Q: What does r2SCAN+rVV10 give for SrCuAs (101̄0)/MgRh₂O₄ (100)?
A: The interfacial work of separation is 2.55 J m-2 and the shortest film–substrate distance is 1.99 Å.

Q: What does r²SCAN give for NbTc on amorphous Al2O3 (remark: a learned potential made the glass)?
A: The electrode work function (WF) after interface cleavage is 3.914 eV and the unrelaxed W_sep is 2.706 J m-2.